DFT results

Compound & Space group & Case & Method & Result \\
\hline
orthorhombic SrLaON & Pmma & at T = 600 K & r2SCAN & frequency below which heat is carried (50%) 51 cm-1; frequency below which heat is carried (90%) 146 cm-1 \\
NaLi2PO4 & Pnma & at 300 K & r2SCAN & frequency below which heat is carried (50%) 74 cm-1; frequency below which heat is carried (90%) 243 cm-1 \\
InAlS3 & Cmc21 & at 300 K & r²SCAN+rVV10 & frequency below which heat is carried (50%) 38 cm-1; frequency below which heat is carried (90%) 138 cm-1 \\
rhombohedral Ge$_4$TeSe$_3$ & R3m & at T = 300 K & r²SCAN+rVV10 & frequency below which heat is carried (50%) 50 cm-1; frequency below which heat is carried (90%) 123 cm-1 \\
monoclinic YScW$_2$N$_6$ & C2/c & at T = 600 K & r2SCAN & frequency below which heat is carried (50%) 50 cm-1; frequency below which heat is carried (90%) 162 cm-1 \\
tetragonal MgMnInO$_4$ & P4$_1$22 & at T = 600 K & r²SCAN+U & frequency below which heat is carried (50%) 65 cm-1; frequency below which heat is carried (90%) 179 cm-1 \\
theta-AlF$_3$ & - & at T = 600 K & r2SCAN & frequency below which heat is carried (50%) 103 cm-1; frequency below which heat is carried (90%) 442 cm-1 \\
rhombohedral CdIn$_4$As$_4$S & R3m & at T = 600 K & r²SCAN+rVV10 & frequency below which heat is carried (50%) 33 cm-1; frequency below which heat is carried (90%) 77 cm-1 \\
cubic Ca$_6$TiO$_8$ & Fm-3m & at T = 600 K & r2SCAN & frequency below which heat is carried (50%) 81 cm-1; frequency below which heat is carried (90%) 240 cm-1 \\
monoclinic CsSc$_5$S$_8$ & C2/m & at T = 600 K & r2SCAN & frequency below which heat is carried (50%) 84 cm-1; frequency below which heat is carried (90%) 212 cm-1 \\
hexagonal La$_2$O$_2$Se & P6$_3$/mmc & at T = 600 K & r2SCAN & frequency below which heat is carried (50%) 70 cm-1; frequency below which heat is carried (90%) 124 cm-1 \\
MoO2 & Fm-3m & at 300 K & r²SCAN+U & frequency below which heat is carried (50%) 127 cm-1; frequency below which heat is carried (90%) 436 cm-1 \\
monoclinic CuP$_2$ & P2$_1$/c & at T = 300 K & r2SCAN & frequency below which heat is carried (50%) 51 cm-1; frequency below which heat is carried (90%) 155 cm-1 \\
tetragonal CdIn$_2$SiAs$_4$ & I-42m & at T = 600 K & r²SCAN+rVV10 & frequency below which heat is carried (50%) 31 cm-1; frequency below which heat is carried (90%) 81 cm-1 \\
tetragonal BaY$_2$PdO$_5$ & P4/mbm & at T = 300 K & r2SCAN & frequency below which heat is carried (50%) 70 cm-1; frequency below which heat is carried (90%) 305 cm-1 \\
Ca2PtAlO6 & P21/c & at 600 K & r2SCAN & frequency below which heat is carried (50%) 82 cm-1; frequency below which heat is carried (90%) 182 cm-1 \\
orthorhombic AlH$_3$ & Cmcm & at T = 300 K & r2SCAN & frequency below which heat is carried (50%) 129 cm-1; frequency below which heat is carried (90%) 243 cm-1 \\
double perovskite La$_2$MgHfO$_6$ & - & at T = 600 K & r2SCAN & frequency below which heat is carried (50%) 49 cm-1; frequency below which heat is carried (90%) 178 cm-1 \\
triclinic Hf$_7$TiO$_{16}$ & P1 & at T = 300 K & r2SCAN & frequency below which heat is carried (50%) 59 cm-1; frequency below which heat is carried (90%) 173 cm-1 \\
cubic TiRuRhGa & F-43m & at T = 600 K & r2SCAN & frequency below which heat is carried (50%) 128 cm-1; frequency below which heat is carried (90%) 207 cm-1 \\
weberite-type Dy$_3$TaO$_7$ & C222$_1$ & at T = 300 K & r2SCAN & frequency below which heat is carried (50%) 50 cm-1; frequency below which heat is carried (90%) 179 cm-1 \\
orthorhombic ZnScCrO$_4$ & Imma & at T = 300 K & r²SCAN+U & frequency below which heat is carried (50%) 70 cm-1; frequency below which heat is carried (90%) 209 cm-1 \\
tetragonal Nd$_2$MoO$_6$ & I4$_1$/acd & at T = 300 K & r2SCAN & frequency below which heat is carried (50%) 74 cm-1; frequency below which heat is carried (90%) 434 cm-1 \\
orthorhombic RbVO$_3$ & Pbcm & at T = 300 K & r2SCAN & frequency below which heat is carried (90%) 790 cm-1 \\